Simulation summary

[rVV10] W2MoS6 (Cm): formation energy from the elements = -0.92 eV per atom
[r2SCAN meta-GGA] AuCu2GeTe4 (I-42m): formation energy from the elements = -0.12 eV per atom
[r²SCAN+U] Bi2FeTiO6 (Pm): formation energy from the elements = -1.96 eV per atom
[DFT (PBEsol)] In3P2Sb (P-4m2): formation energy from the elements = -0.13 eV per atom
[r2SCAN meta-GGA] Ag3Au2Zn2 (Immm): formation energy from the elements = -0.08 eV per atom
[r²SCAN+U] Sc3VO6 (R-3): formation energy from the elements = -3.59 eV per atom
[r²SCAN+rVV10] Cs6O2Te (P31m): formation energy from the elements = -1.20 eV per atom
[HSE06 hybrid DFT] Sr4Ni4Sn7Si (Cm): formation energy from the elements = -0.49 eV per atom
[r2SCAN meta-GGA] ScMn0.222Ag0.778Ge (P-62m), randomly mixed alloy: formation energy from the elements = -0.61 eV per atom
[r2SCAN meta-GGA] CuAg9Au2 (P-1): formation energy from the elements = 0.00 eV per atom
[r2SCAN meta-GGA] Tl2Al2Sb2O7 (P-3m1): formation energy from the elements = -2.00 eV per atom
[DFT (PBEsol)] Li2NaInI4 (P2/m): formation energy from the elements = -1.16 eV per atom